DFT results

With r2SCAN with spin–orbit coupling, we obtain for cubic Li$_2$IrIn in F-43m (remark: The undoped crystal's own electrons and holes change the coefficient by 10 μV/K or more up to 10²¹ per cm³ at 300 K, up to 10²¹ at 600 K and up to 10²¹ at 900 K, and the second set's often at heavier doping and lower temperature too. Those values, of which some even have their sign reversed, hang on the overlap, and on giving electrons and holes the same relaxation time. HSE06 gives these bands no gap) a σ/τ at zero doping and T = 300 K of 690 ×10¹⁸ per Ω m s, a σ/τ at zero doping and T = 600 K of 680 ×10¹⁸ per Ω m s and a σ/τ at zero doping and T = 900 K of 680 ×10¹⁸ per Ω m s.
With r2SCAN with HSE06 band edges, we obtain for the Zr$_2$Ga/3C-SiC(100) interface (remark: this method failed its lab check) a Schottky barrier to the conduction band of 0.38 eV and a Schottky barrier to the valence band of 1.84 eV.